DFT results

HfNb2CN2 [Immm] | DFT-r2SCAN | unit cell volume: 135.6 Å³ | number of atoms in the cell: 12
LaScSi2O7 [C2, No. 5] | MACE-MPA-0 (machine-learned potential) | volume of the conventional unit cell (22 atoms): 287.4 Å³ | volume per atom: 13.06 Å³
Au4AgIn [C2/m, No. 12] | N12 | volume of the unit cell (Z = 2): 214.9 Å³ | volume per atom: 17.91 Å³
wurtzite SnC [P63mc] | DFT (LDA) | cell volume (4 atoms): 62.37 Å³ | volume per atom: 15.59 Å³
Y4PI5 [C2/m, No. 12] | r2SCAN+rVV10 | cell volume V: 643.6 Å³ | number of atoms in the cell: 20
YHfSbO6 [P-31c, No. 163] | DFT-r2SCAN | cell volume: 238.0 Å³ | number of formula units Z: 2
Ca2VO3 [P-3m1, No. 164] | DFT-r2SCAN (remark: not the ground state) | unit cell volume (6 atoms): 73.78 Å³
Ag2TaNbO6 [R3] | DFT-r2SCAN | volume of the unit cell (hexagonal axes): 365.4 Å³ | number of atoms in the cell: 30